Calculated properties

Crystal	Symmetry	Functional	Result
KZn2Sb2	I4/mmm	DFT-PBEsol	ρ(300 K) for 8 nm × 8 nm wire 35.8 μΩ·cm
trigonal LaYIrI	P$\bar{3}$m1	DFT-PBEsol	ρ(300 K) for 8 nm × 8 nm wire 78.7 μΩ·cm
hexagonal PbZrS$_{2}$	P6$_{3}$/mmc	DFT-PBEsol	ρ(300 K) for 8 nm × 8 nm wire 49.6 μΩ·cm
cubic RhPtBe$_{2}$	Fm$\bar{3}$m	DFT-PBEsol	ρ(300 K) for 8 nm × 8 nm wire 13.8 μΩ·cm
MnP-type rhodium monosilicide	-	DFT-PBEsol	ρ(300 K) for 8 nm × 8 nm wire 41.2 μΩ·cm
tetragonal LiIrSi$_{4}$	I4/mcm	DFT-PBEsol	ρ(300 K) for 8 nm × 8 nm wire 23.5 μΩ·cm
orthorhombic NbBC	Cmcm	DFT-PBEsol	ρ(300 K) for 8 nm × 8 nm wire 16.8 μΩ·cm
tetragonal LiZr$_{2}$GaAl$_{4}$	P4/mmm	DFT-PBEsol	ρ(300 K) for 8 nm × 8 nm wire 33.3 μΩ·cm
orthorhombic RhSb	Pnma	DFT-PBEsol	ρ(300 K) for 8 nm × 8 nm wire 43.5 μΩ·cm
ThAsTe	I4/mmm	DFT-PBEsol	ρ(300 K) for 8 nm × 8 nm wire 76.9 μΩ·cm
Ti$_{2}$AlC MAX phase	-	DFT-PBEsol	ρ(300 K) for 8 nm × 8 nm wire 17.0 μΩ·cm
cubic Li$_{2}$MgSn	Fm$\bar{3}$m	DFT-PBEsol	ρ(300 K) for 8 nm × 8 nm wire 34.7 μΩ·cm
cubic LaRhH$_{3}$	Pm$\bar{3}$m	DFT-PBEsol	ρ(300 K) for 8 nm × 8 nm wire 20.6 μΩ·cm
tetragonal Cu$_{7}$Sb	P4/mmm	DFT-PBEsol	ρ(300 K) for 8 nm × 8 nm wire 14.8 μΩ·cm
cubic CaYCdTl	F$\bar{4}$3m	DFT-PBEsol	ρ(300 K) for 8 nm × 8 nm wire 37.2 μΩ·cm
Sc2TcAg2	I4/mmm	DFT-PBEsol	ρ(300 K) for 8 nm × 8 nm wire 16.0 μΩ·cm
cubic ScNi$_{2}$Ga	Fm$\bar{3}$m	DFT-PBEsol	ρ(300 K) for 8 nm × 8 nm wire 24.9 μΩ·cm
orthorhombic Zr$_{3}$Ni	Cmcm	DFT-PBEsol	ρ(300 K) for 8 nm × 8 nm wire 71.6 μΩ·cm
cubic NiAl$_{2}$	Fm$\bar{3}$m	DFT-PBEsol	ρ(300 K) for 8 nm × 8 nm wire 13.5 μΩ·cm; phonon-limited mass resistivity at 300 K 21.5 μΩ cm g/cm³
YbNiAl4	Cmcm	DFT-PBEsol	ρ(300 K) for 8 nm × 8 nm wire 16.6 μΩ·cm
hexagonal TiMoNi$_{6}$	P$\bar{6}$m2	DFT-PBEsol	ρ(300 K) for 8 nm × 8 nm wire 41.0 μΩ·cm
hexagonal Th$_{2}$AgSi$_{3}$	P$\bar{6}$m2	DFT-PBEsol	ρ(300 K) for 8 nm × 8 nm wire 24.2 μΩ·cm
cubic SrIrAs	P2$_{1}$3	DFT-PBEsol	ρ(300 K) for 8 nm × 8 nm wire 78.5 μΩ·cm